Task: estimate the PBE result for antiperovskite Mn4N.
Answer: total moment μ_tot 1.69 μB per formula unit

Q: What does r²SCAN50 give for CaMn2NAs in Cmcm?
A: The total moment μ_tot is 0.00 μB per formula unit.

Task: estimate the HSE06 result for trigonal HgMn5Se3Te3 in No. 156 (remark: another spin order may be lower).
Answer: total moment μ_tot 25.00 μB per formula unit

Task: estimate the HSE06 result for tetragonal ZnLaSiH in No. 129.
Answer: total moment μ_tot 0.00 μB per formula unit

Q: What does r2SCAN give for monoclinic Fe2Zn3SiS8 in No. 7?
A: The total moment μ_tot is 0.00 μB per formula unit.

Q: What does PBEsol give for orthorhombic PdPtCo2 in No. 47 (remark: another spin order may be lower)?
A: The total moment μ_tot is 4.38 μB per formula unit.

Q: What does r2SCAN give for orthorhombic CaLiF3 in No. 63?
A: The total moment μ_tot is 0.00 μB per formula unit.

Q: What does PBEsol+SOC give for trigonal MoCsSO6 in No. 149 (remark: another spin order may be lower)?
A: The total moment μ_tot is 0.69 μB per formula unit.

Task: estimate the r2SCAN result for tetragonal Pt2TaLi in No. 139.
Answer: total moment μ_tot 0.00 μB per formula unit

Q: What does r2SCAN give for MoB4 in R-3m?
A: The total moment μ_tot is 0.00 μB per formula unit.

Task: estimate the PBEsol result for tetragonal PdMn3As in No. 115.
Answer: total moment μ_tot 0.00 μB per formula unit

Task: estimate the r²SCAN+rVV10 result for monoclinic C14H24CoN2O15As4 in No. 15 (remark: another spin order may be lower).
Answer: total moment μ_tot 3.0 μB per formula unit

Q: What does r²SCAN+rVV10 give for Pb3HgBr6 in P-3m1?
A: The total moment μ_tot is 0.00 μB per formula unit.

Q: What does r2SCAN give for monoclinic RuLuO4 in No. 13?
A: The total moment μ_tot is 0.00 μB per formula unit.

Q: What does r²SCAN+rVV10 give for hexagonal Cr2SeCl2 in No. 194 (remark: the magnetic order is undecided)?
A: The total moment μ_tot is 8.0 μB per formula unit.

Q: What does r2SCAN give for ScNi3Si2 in C2/m (remark: the magnetic order is undecided)?
A: The total moment μ_tot is 0.23 μB per formula unit.

Task: estimate the r²SCAN+rVV10 result for tetragonal AlCuGeSe4 in No. 82.
Answer: total moment μ_tot 0.00 μB per formula unit

Q: What does PBE give for cubic PdSbTe in No. 198?
A: The total moment μ_tot is 0.00 μB per formula unit.

Task: estimate the r2SCAN result for trigonal Cu3LuSe3 in No. 162.
Answer: total moment μ_tot 0.00 μB per formula unit

Task: estimate the r2SCAN result for Ti4NiInN2 in P-6m2.
Answer: total moment μ_tot 0.06 μB per formula unit

Q: What does r²SCAN+U give for Rb3CeU2O9 in P3m1?
A: The total moment μ_tot is 1.00 μB per formula unit.

Task: estimate the r²SCAN+rVV10 result for rhombohedral Cu3SbTe3 in No. 148.
Answer: total moment μ_tot 0.00 μB per formula unit

Q: What does r2SCAN give for orthorhombic Fe2NbP2 in No. 62?
A: The total moment μ_tot is 0.00 μB per formula unit.

Q: What does WC give for hexagonal TiSc3O6 in No. 189 (remark: another spin order may be lower)?
A: The total moment μ_tot is 0.54 μB per formula unit.